First-principles data

| Formula | Symmetry | Functional | Mean interband contribution to Im ε between 800 and 2500 nm | Average C_abs/V of a small sphere in water (λ = 700–1350 nm) [μm² per μm³] | Average C_abs/V of a small sphere in water (λ = 400–700 nm) [μm² per μm³] |
|---|---|---|---|---|---|
| rhombohedral In3Se4 | R-3m | r2SCAN+rVV10 | 5.5 | 12.29 | 7.9 |